r2SCAN gives PdCsH$_3$ [P6$_3$/mmc] a Cs 5p orbital occupancy per atom of 6.0, a Cs 5p-band center vs. E$_F$ (occupied states) of -10.17 eV, a Pd 4d orbital occupancy per atom of 9.2, a Pd 4d-band center vs. E$_F$ (occupied states) of -3.95 eV, a H 1s orbital occupancy per atom of 1.2 and a H 1s-band center vs. E$_F$ (occupied states) of -5.32 eV.